Simulation summary

We ran DFT-HSE06 on CaAg2F5 [Pbcn, no. 60] and found that its theoretical energy gap for one spin direction is 4.39 eV.

When CuMnI4 [I-4, no. 82] is calculated with DFT-HSE06, the theoretical energy gap for one spin direction is 4.09 eV.

When SnV4Te8 [F-43m] is calculated with DFT-HSE06, the theoretical energy gap for one spin direction is 0.53 eV.

When NpPu2As2N2 [C2/m, no. 12] is calculated with DFT-HSE06, the theoretical energy gap for one spin direction is 1.43 eV.